DFT results

r2SCAN run on CdGaON [Pca2_1] finished: static dielectric constant = 11.3
r2SCAN run on δ′-dititanium nitride(001) finished: surface energy = 2.06 J/m²
r2SCAN run on IrSiSe(001) [P2_1/c], terminated by Se over Si, from the bulk band edges finished: surface ionization energy = 5.50 eV
r2SCAN run on ordered USe0.5S0.5 [R-3m] finished: nearest neighbours (U–S) = 2.80 Å, nearest neighbours (U–Se) = 2.95 Å
r2SCAN with HSE06 band edges run on PtSn4 on AlGaAs2(110) (remark: this method failed its lab check) finished: electron barrier = 1.05 eV, hole barrier = 0.69 eV
r2SCAN with HSE06 band edges run on 10H-ZnS [P63mc], interstitial S finished: transition level above valence band (+1/0) = 0.69 eV, transition level below conduction band (+1/0) = 2.69 eV, transition level above valence band (0/-2) = 3.24 eV, transition level below conduction band (0/-2) = 0.14 eV
r2SCAN+rVV10 run on Rb2AgAsS4 [P-1] finished: highest phonon frequency = 434 cm-1, highest longitudinal phonon frequency at gamma = 434 cm-1, mean phonon frequency = 163 cm-1, Debye temperature of the mean phonon frequency = 313 K, widest phonon gap = 97 cm-1, zero point energy = 30.4 meV/atom
r2SCAN+rVV10 run on InSb(111)A on top of TeO2(100), fit 2 finished: work of separation = 0.565 J/m², shortest distance across = 2.21 Å, interface dipole = 0.157 eV
r2SCAN run on Ca3Cu6Al2 [Im-3m] finished: plasma frequency = 4.13 eV, rms Fermi velocity = 4.63 ×10⁵ m/s, resistivity times mean free path = 14.5 ×10⁻¹⁶ Ω m²
HSE06 run on C8H9I3O2Te [P-1] finished: calculated band gap = 2.20 eV
r2SCAN+rVV10 run on Sr5CaO6 [C2/m] finished: calculated widest gap near the Fermi level = 3.782 eV, calculated gap between filled and empty levels = 3.782 eV
PBEsol run on Pd5Ni2Sb [I4/mmm] finished: density of states within about 0.2 eV of the Fermi level = 1.130 states/eV per atom, spin polarisation near the Fermi level = -67.30 %, shear modulus (Hill average) = 56.92 GPa, Young's modulus (Hill average) = 155.4 GPa, elastic constant C11 = 263.2 GPa, elastic constant C12 = 141.4 GPa
r2SCAN run on ZrTiO4 [P21212] finished: static dielectric constant = 72.9 [measured: ZrTiO4 (disordered (high-temperature form), Pbcn): static permittivity = 42.4 (ceramic, at 8.3 GHz, 94% dense, quenched, cation-disordered)]
r2SCAN run on Sc2Pd5Ge [Pbam] finished: reflectance (450 nm) = 53 %, reflectance (550 nm) = 53 %, reflectance (633 nm) = 52 %, reflectance (650 nm) = 52 %
PBEsol run on BaPtZn [P-6m2] finished: volume = 25.1 Å³ per atom
EAM (force field) run on Ta4Mo3 [I4/mmm], +2% strain applied along the [100] axis finished: energy relative to the unstrained cell = 3.672 meV/atom, uniaxial stress, positive in tension = 3.452 GPa
HSE06 + SOC run on ordered Hf0.875Zr0.125O2 [P1], valence-band holes finished: Seebeck coefficient at 900 K (doping 1e+18 per cm³) = 809 μV/K, Seebeck coefficient at 900 K (doping 1e+19 per cm³) = 610 μV/K, Seebeck coefficient at 900 K (doping 1e+20 per cm³) = 413 μV/K, Seebeck coefficient at 900 K (doping 1e+21 per cm³) = 221 μV/K
r2SCAN run on Ca2Mg5Ag4 [Fmmm] finished: formation energy = -0.13 eV per atom
r2SCAN run on TbPdSn [Pnma] finished: nearest neighbours (Pd–Sn) = 2.68 Å, nearest neighbours (Tb–Pd) = 3.10 Å
r2SCAN run on La3Ni2Si7 [Cmmm] finished: resistivity times mean free path along worst axis = 51.7 ×10⁻¹⁶ Ω m²
r2SCAN run on PtGaAl [F-43m] finished: formation energy = -0.81 eV per atom
r2SCAN run on Rh5CuIn6 [P2/m] finished: interband ε2 (0.5 eV) = 61, interband ε2 (0.75 eV) = 37, interband ε2 (1 eV) = 19, interband ε2 (1.25 eV) = 15, interband ε2 (1.5 eV) = 14, interband ε2 (2 eV) = 13
r2SCAN run on TaNb2W [F-43m] finished: mean Bader charge (Ta) = 0.26 e, mean Bader charge (Nb) = 0.39 e, mean Bader charge (W) = -1.03 e
r2SCAN run on Ti8Sn2Bi [C2/m] finished: mean Bader basin volume (Ti) = 15.0 Å³, mean Bader basin volume (Sn) = 28.0 Å³, mean Bader basin volume (Bi) = 29.7 Å³
rev-vdW-DF2 run on Pd2AuMg [P4_2/mmc], +1.5% strain applied along the [110] axis finished: calculated band gap = 0.00 eV
r2SCAN run on Sc2TiAlN [P4/mmm] finished: states at the Fermi level per eV per atom of its element (Sc 3d) = 0.59, states at the Fermi level per eV per atom of its element (Ti 3d) = 1.07, states at the Fermi level per eV per atom of its element (Al 3p) = 0.048, states at the Fermi level per eV per atom of its element (N 2p) = 0.035
DD-RSH-CAM run on pabstite (BaSnSi3O9), V_{Ba} (remark: further charges may be stable) finished: transition level above valence band (-1/-2) = 3.01 eV, transition level below conduction band (-1/-2) = 5.31 eV
PBEsol run on PbSiGe2 [Pmm2], +1.5% (001) biaxial strain finished: volume = 26.5 Å³ per atom
r2SCAN+rVV10 run on Y8Ge3PTe4 [R-3m] (remark: metallic, and in good metals electrons carry most of the heat) finished: bulk over shear modulus = 1.49, longitudinal sound speed = 4.84 km/s, transverse sound speed = 2.88 km/s, mean sound speed = 3.19 km/s, Debye temperature = 317 K, minimum lattice thermal conductivity = 0.66 W/(m K)
r2SCAN with HSE06 band edges run on paracelsian-type SrGa2Si2O8, V_{Si}, 4e site (0.45, 0.7, 0.06) finished: zero phonon line (electron capture at charge 0) = 3.01 eV, relaxation energy (electron capture at charge 0) = 3.35 eV
r2SCAN+rVV10 run on NbRhGe [P-62m] finished: formation energy = -0.61 eV per atom
r2SCAN run on La6Ga2C [P2_1/c] finished: volume = 29.8 Å³ per atom